compound, space group, functional, remark, result
Ca4KAsO3, P-6m2, MACE-MPA-0 (machine-learned potential), -, cell volume V 218.0 Å³; number of atoms in the cell 9
lanthanum vanadium oxide La11V12O36, P1, r²SCAN+U, -, cell volume V 714.5 Å³; number of formula units Z 1
GdAgIn intermetallic, P-62m, DFT-r2SCAN, -, cell volume V (9 atoms) 212.7 Å³
TiO2(B), C2/m, rigid-ion Morse (force field), doubtful: it relaxed to a cell whose proportions differ from the given one's by over 8%, cell volume V (24 atoms) 293.9 Å³; volume per atom 12.25 Å³
lead bismuth telluride PbBi4Te7, P-3m1, PBE+D3(BJ), -, cell volume V 404.1 Å³; number of atoms in the cell 12
hafnium nickel germanide HfNiGe, P-62m, DFT-PBEsol, -, cell volume V 134.1 Å³; number of atoms in the cell 9
lead tin sulfide Pb3Sn2S5, C2/m, DFT-PBEsol, -, cell volume V (20 atoms) 496.1 Å³
manganese zinc oxide MnZn3O4, P-43m, PET-OMat-S (machine-learned potential), -, cell volume V (Z = 1) 102.3 Å³
CsRbCa2Bi2 intermetallic, P4mm, PET-OMat-S (machine-learned potential), -, cell volume V 271.9 Å³; number of formula units Z 1
SiBi3O7, C222_1, DFT-r2SCAN, -, cell volume V (44 atoms) 580.7 Å³
manganese selenide Mn3Se4, P-1, DFT-r2SCAN, -, cell volume V 148.3 Å³; number of atoms in the cell 7
FePt2Ni2 intermetallic, C2/m, DFT-HSE06, -, cell volume V (Z = 2) 133.5 Å³; volume per atom 13.35 Å³
V8Al6PdMgO32, R3, r²SCAN+rVV10, -, "cell volume V (hexagonal axes, 144 atoms) 1721 Å³"
MgZrIn intermetallic, Amm2, DFT-r2SCAN, -, cell volume V 261.4 Å³; number of formula units Z 4
tungsten molybdenum oxide W2MoO7, P1, r²SCAN+U+rVV10, -, cell volume V 233.6 Å³; number of formula units Z 2
AcZrO2N, Pna21, DFT-r2SCAN, -, cell volume V (20 atoms) 296.2 Å³
Pd2HgCu3 intermetallic, P4/mmm, WC, -, cell volume V (6 atoms) 82.93 Å³; volume per atom 13.82 Å³
potassium magnesium zinc oxide K2MgZn5O7, Pmn2_1, DFT-HSE06, -, cell volume V 394.5 Å³; number of formula units Z 2
PdAsSe, P213, r²SCAN+rVV10, -, cell volume V 228.7 Å³; number of atoms in the cell 12
thortveitite-type V2Cd2O7, -, DFT (LDA), -, cell volume V (22 atoms) 292.5 Å³
InSi3N5, Imm2, DFT-r2SCAN, -, cell volume V 212.9 Å³; number of atoms in the cell 18
RhPtCu4 intermetallic, P4/mmm, DFT-r2SCAN, -, cell volume V 75.58 Å³; number of formula units Z 1; volume per atom 12.60 Å³
Cd2SeTe, R3m, DFT-PBEsol, -, "cell volume V (hexagonal axes, 12 atoms) 373.9 Å³"
hafnium platinum germanide HfPtGe2, Pmn2_1, PET-OMAD-S (machine-learned potential), -, cell volume V (Z = 2) 140.3 Å³